With phonons at Γ and the response to a field (r²SCAN+rVV10), we obtain for silver indium aluminum selenide (Ag2InAlSe4) (I-4) (temperature: 600, bands: hse06, carriers: holes, doping: 19) a static permittivity, as AMSET was given it of 9.6 and a polar phonon's effective energy of 24 meV.

With r²SCAN shifted to the HSE06 gap, we obtain for zirconium osmium palladium antimonide (Zr2OsPdSb2) (I-42d) a refractive index at 589 nm (across c) of 5.41 and a refractive index at 589 nm (along c) of 5.34.

Calculations on Fe10O9F11 (P1) with r²SCAN+U yield an electron density of states mass of 17 m_e, an effective density of conduction states at 300 K of 1.7e+21 per cm³, a distance to the next conduction band of its spin of 0.02 eV, a distance to the conduction bottom of the other spin of 0.05 eV, a hole density of states mass of 15 m_e and an effective density of valence states at 300 K of 1.4e+21 per cm³.

With r²SCAN, we obtain for A-type thulium oxyorthosilicate (evaluated at temperature T = 300 K) a lattice thermal conductivity within one 100 nm grain (a) of 1.9 W/(m K), a lattice thermal conductivity within one 100 nm grain (b) of 3.0 W/(m K) and a lattice thermal conductivity within one 100 nm grain (c) of 3.1 W/(m K).

With r²SCAN, we obtain for the 119Sn Mössbauer spectrum of intermetallic Y2IrSn6 (Cmmm) a mean isomer shift against CaSnO3 or SnO2 of 2.03 mm/s.

With r²SCAN+U, we obtain for CoMn2O4 (cobalt manganite) (P1) an electrons per atom (filled shells, Co 3d) of 7.1, a band centre from the valence band top (filled shells, Co 3d) of -3.29 eV, an electrons per atom (filled shells, Mn 3d) of 5.0, a band centre from the valence band top (filled shells, Mn 3d) of -3.62 eV, an electrons per atom (filled shells, O 2p) of 5.1 and a band centre from the valence band top (filled shells, O 2p) of -3.93 eV.

With r²SCAN+U, we obtain for WCsH2F8 (P-1) a net moment of 0.08 μB per atom.

With SCAN, we obtain for zinc mercury selenide (ZnHgSe2) (Cm) (remark: doubtful: the gap is so narrow that the bands may be inverted) a mean electron mass of 0.03 electron masses.

With r²SCAN+rVV10, we obtain for barium indium lead phosphide (Ba2InPbP) (P21/m) an electrons per atom (filled shells, Ba 5p) of 6.0, a band centre from the Fermi level (filled shells, Ba 5p) of -13.83 eV, an electrons per atom (filled shells, In 5s) of 1.2, a band centre from the Fermi level (filled shells, In 5s) of -5.88 eV, an electrons per atom (filled shells, In 5p) of 2.1 and an electrons per atom (filled shells, Pb 6s) of 1.6.

Calculations on hexagonal LiO (P63/mmc) (+4.5% shear strain between [0001] and [11-20]) with PBEsol yield an energy relative to the unstrained cell of 1.901 meV/atom and a shear stress of 1.695 GPa.

With r²SCAN, we obtain for amorphous Co67B24Si9 (remark: a learned potential made the glass) a harmonic heat capacity (100 K) of 0.218 J/(g K), a harmonic heat capacity (150 K) of 0.323 J/(g K), a harmonic heat capacity (200 K) of 0.391 J/(g K), a harmonic heat capacity (250 K) of 0.436 J/(g K), a harmonic heat capacity (300 K) of 0.466 J/(g K) and a harmonic heat capacity (400 K) of 0.502 J/(g K).

With r²SCAN, we obtain for zirconium titanium palladium nitride (ZrTi2PdN) (P4/mmm) a bulk modulus of 184 GPa.